monoclinic RhY<sub>2</sub>GeSi (C2/m, monoclinic) by r2SCAN → product of resistivity and electron mean free path along the least favourable axis 32.5 ×10⁻¹⁶ Ω m²
tetragonal Sr<sub>2</sub>Au<sub>3</sub>Ga<sub>4</sub>Al intermetallic (P-4m2, tetragonal) by r2SCAN → product of resistivity and electron mean free path along the least favourable axis 26.5 ×10⁻¹⁶ Ω m²
hexagonal sodium iridium boride (NaIr<sub>3</sub>B<sub>2</sub>) (P6/mmm, hexagonal) by r2SCAN → product of resistivity and electron mean free path along the least favourable axis 16.3 ×10⁻¹⁶ Ω m²
rhombohedral nickel selenide (Ni<sub>3</sub>Se<sub>8</sub>) (R-3, rhombohedral) by r2SCAN → product of resistivity and electron mean free path along the least favourable axis 33.7 ×10⁻¹⁶ Ω m², degree of transport spin polarisation 43 %
L10 AuCu (P4/mmm, tetragonal) by r2SCAN → product of resistivity and electron mean free path along the least favourable axis 8.80 ×10⁻¹⁶ Ω m²
hexagonal nickel hafnium antimonide (Ni<sub>2</sub>HfSb) (P6<sub>3</sub>/mmc, hexagonal) by r2SCAN → product of resistivity and electron mean free path along the least favourable axis 32.0 ×10⁻¹⁶ Ω m²
tetragonal La<sub>4</sub>Pt intermetallic (I4/m, tetragonal) by r2SCAN → product of resistivity and electron mean free path along the least favourable axis 25.9 ×10⁻¹⁶ Ω m²
La3Zn4Sn2 (C2/m) by r2SCAN → product of resistivity and electron mean free path along the least favourable axis 75.8 ×10⁻¹⁶ Ω m²
BiSb5 (Cc) by r²SCAN+rVV10 → product of resistivity and electron mean free path along the least favourable axis 175 ×10⁻¹⁶ Ω m²
Ni2GaTe3 (P-3m1) by r²SCAN+rVV10 → product of resistivity and electron mean free path along the least favourable axis 39.2 ×10⁻¹⁶ Ω m²
orthorhombic SrAg<sub>2</sub>In<sub>4</sub> intermetallic (Pnma, orthorhombic) by r2SCAN → product of resistivity and electron mean free path along the least favourable axis 30.1 ×10⁻¹⁶ Ω m²
tetragonal Ta<sub>4</sub>NbMo<sub>5</sub> intermetallic (P4/mmm, tetragonal) by r2SCAN → product of resistivity and electron mean free path along the least favourable axis 8.00 ×10⁻¹⁶ Ω m²